* K5Au(CN)4 (R3m): HSE06 with spin-orbit coupling HSE06 spin splitting at the conduction band minimum 0.000 meV, E_g (HSE06+SOC) 2.88 eV, HSE06 spin-splitting energy ΔE at the VBM 1 meV, linear spin-splitting coefficient at the conduction band minimum (HSE06) 0.02 eV Å, HSE06 lowest direct band gap minus fundamental band gap, both including spin–orbit coupling 0.17 eV, valence-band-edge valley splitting calculated with HSE06 1 meV